{"compound": "Na2O13V6", "space_group": "C2/m, no. 12", "method": "PBE+U", "conventional cell volume (Z = 2) [Å³]": 494.3}